| formula | symmetry | functional | reflectance at 450 nm [%] | reflectance at 550 nm [%] | reflectance at 633 nm [%] | reflectance at 650 nm [%] |
|---|---|---|---|---|---|---|
| PrNiGe3 | Cmmm | DFT-r2SCAN | 48 | 52 | 54 | 55 |
| monoclinic Al₂Ga₅La₅ | C2/m, No. 12 | DFT-r2SCAN | 53 | 53 | 56 | 56 |
| hexagonal Ga₃IrY₃Ge₂ | P6̄2m, No. 189 | DFT-r2SCAN | 54 | 48 | 55 | 55 |
| orthorhombic InNb₂Hf | Imm2, No. 44 | DFT-r2SCAN | 51 | 50 | 58 | 60 |
| LaScNi2 | Amm2 | DFT-r2SCAN | 54 | 54 | 53 | 53 |
| tetragonal NiTaZr₂ | P4/mmm, No. 123 | DFT-r2SCAN | 56 | 66 | 69 | 68 |
| monoclinic Sn₂Zn₄Y₃ | C2/m, No. 12 | DFT-r2SCAN | 46 | 48 | 52 | 52 |
| tetragonal Pt₇LaSb₂P₂ | I4/mmm, No. 139 | DFT-r2SCAN | 58 | 55 | 57 | 57 |